Computed values

[r2SCAN+rVV10 with HSE06 band edges] C2H5NaO6P2Zn (space group #14), oxygen vacancy defect, 4e (0.38, 0.54, 0.08), μ_i from equilibrium with the host's decomposition phases (remark: further charges may be stable): formation energy with Fermi level in mid gap = 0.50 eV
[r2SCAN meta-GGA] Zr4Rh (space group #9): energy of formation = -0.26 eV/atom
[r2SCAN+rVV10] BiTeSe(001) slab (space group #12), terminated by BiTe over Se: surface energy = 0.32 J/m2
[HSE06 hybrid DFT] Pb2B2O5 (space group #1), substitutional europium impurity at the lead site, Wyckoff position 1a (0.66, 0.47, 0.66): transition level above valence band (+1/0) = 1.70 eV, transition level below conduction band (+1/0) = 2.06 eV